compound  space group  system  lab value  method  remark  result
RbYO2  R-3m, no. 166  C_O, under the most favorable growth conditions for the defect  -  r2SCAN with HSE06 band edges  further charges may be stable  formation energy at the VBM for charge state -2 12.46 eV
NaGeP  R3m  -  -  PET-OMat-S (machine-learned potential)  without LO-TO splitting  highest phonon wavenumber at q = 0 (without LO–TO splitting) 362 cm^-1
AgCuGa2O4(10-11) surface  P-6m2, no. 187  outermost layer half a layer of Ga, subsurface O, from the bulk band edges  -  r2SCAN meta-GGA  -  surface electron affinity (EA) 3.67 eV
Zn2OS  I-42d, no. 122  H_i  -  DD-RSH-CAM  -  transition level (+1/−1) above Ev 3.19 eV; transition level (+1/−1) below Ec 0.14 eV
In3SCl7  P3m1, no. 156  -  -  r2SCAN+rVV10  -  dNN(In–S) 2.50 Å; dNN(In–Cl) 2.54 Å
YScN2  P4/mmm  -  -  r2SCAN meta-GGA  -  electron effective mass in the ab plane 0.24 m0; electron effective mass along c 0.25 m0
GaAl2P3  Cc  -  -  r2SCAN meta-GGA  -  elastic constant C44 47.4 GPa; elastic constant C55 47.4 GPa; elastic constant C66 57.8 GPa; elastic constant C15 15.0 GPa; elastic constant C25 -14.9 GPa; elastic constant C35 -0.1 GPa
Fm-3m SrCl2(111) on R-3m TlBiS2(0001)  -  -  -  r2SCAN+rVV10 with HSE06 band edges  -  valence band step from TlBiS2 to SrCl2 -3.74 eV; conduction band step from TlBiS2 to SrCl2 2.51 eV
PdHg  P213  -  PdHg (P4/mmm): formation enthalpy = -11.3 kcal/mol  HSE06 hybrid DFT  doubtful: it includes the strain energy of another functional's geometry  E_form -0.29 eV atom⁻¹
Sc2Zn15In2  R-3m  -  -  r2SCAN meta-GGA  -  Sc 3d PDOS per atom integrated over occupied states 2.3; band center ε_3d − EF of occupied Sc states -1.77 eV; Zn 3d PDOS per atom integrated over occupied states 10; band center ε_3d − EF of occupied Zn states -8.05 eV; In 5s PDOS per atom integrated over occupied states 1.4; band center ε_5s − EF of occupied In states -6.59 eV
CoPt2  I4/mmm, no. 139  -  -  r2SCAN meta-GGA  -  unscreened Drude ħω_p 7.01 eV; smallest eigenvalue of the unscreened plasma frequency tensor 5.51 eV; −ε1/ε2 at 633 nm 0.68; fraction of incident sunlight absorbed by an opaque specimen 27 %; daylight transmittance of a 10 nm film 18 %; width of the energy range where the principal components of Re ε differ in sign 0.00 eV
perovskite BaHfS3(101) surface  -  -  -  r2SCAN+rVV10  may be polar  surface energy per unit area 0.78 J/m^2
SrZrPt2  P4/mmm, no. 123  -  -  r2SCAN meta-GGA  -  reflectivity (450 nm) 45 %; reflectivity (550 nm) 49 %; reflectivity (633 nm) 51 %; reflectivity (650 nm) 51 %
ZnIn2Te2S2  P1  -  -  r2SCAN+rVV10  -  elastic constant C44 29.5 GPa; elastic constant C55 26.8 GPa; elastic constant C66 28.9 GPa; elastic constant C14 -0.8 GPa; elastic constant C15 -0.2 GPa; elastic constant C16 1.0 GPa
MgHfN2  R-3m, no. 166  -  -  r2SCAN meta-GGA  -  Vzz at the Mg nucleus -0.03 ×10²¹ V/m²; EFG asymmetry parameter η at the Mg site 0.00; magnitude of the Mg quadrupole coupling constant 0.145 MHz; highest-frequency Mg NQR line 0.044 MHz; Vzz at the Hf nucleus 5.20 ×10²¹ V/m²; EFG asymmetry parameter η at the Hf site 0.00
alpha-CrPO4-type SrCo2Fe(PO4)3  -  absolute temperature 600 K  -  r2SCAN+U  -  κL along a 2.0 W/m·K; κ_lat (b axis) 2.1 W/m·K; lattice thermal conductivity along the c axis 2.5 W/m·K
fergusonite TbNbO4(11-1) surface  -  outermost layer O, subsurface Tb  -  r2SCAN meta-GGA  -  surface energy per unit area 1.32 J/m^2
C14H24Si2  C2/m  -  -  HSE06+D3  -  theoretical energy band gap 5.74 eV
GeV4Se4S4  F-43m, no. 216  -  -  r2SCAN meta-GGA  -  unscreened Drude ħω_p 1.77 eV; position of the lowest plasmon resonance 20.57 eV; fraction of incident sunlight absorbed by an opaque specimen 67 %; daylight transmittance of a 10 nm film 55 %; mean imaginary dielectric constant ε₂ due to interband transitions at wavelengths of 800 to 2500 nm 9.2
K3ScH5F  P1, no. 1  -  -  r2SCAN meta-GGA  doubtful: the cell and its end members may not have kept one structure  energy relative to the composition-weighted average of K3ScF6 and K3ScH6 in their C2/m forms -2.843 meV/atom
GdHg3  P63/mmc, no. 194  -  -  DFT (PBEsol)  -  crystallographic density Dx 13.71 g/cm3; energy relative to the most stable decomposition products -40 meV/atom; density of states at the Fermi energy 0.65 per eV per atom
Li2AgThCl8  P-1, no. 2  -  -  r2SCAN+rVV10  -  net magnetic moment μ 0.00 Bohr magnetons per atom
Y8C2Bi3Sb  Amm2, no. 38  -  -  HSEsol+SOC  -  electronic DOS in a window of about ±0.4 eV centered on the Fermi energy 0.622 states/eV per atom
AgZn3Al  Cm  -  -  r2SCAN meta-GGA  -  Vzz at the Ag nucleus -1.72 ×10²¹ V/m²; EFG asymmetry parameter η at the Ag site 0.97; Vzz at the Al nucleus -1.25 ×10²¹ V/m²; EFG asymmetry parameter η at the Al site 0.55; magnitude of the Al quadrupole coupling constant 4.42 MHz; highest-frequency Al NQR line 1.26 MHz